NdGaO3 (Pnma) by r2SCANh (remark: the highest polar mode's) => ν<sub>TO</sub>(Γ) 609 cm-1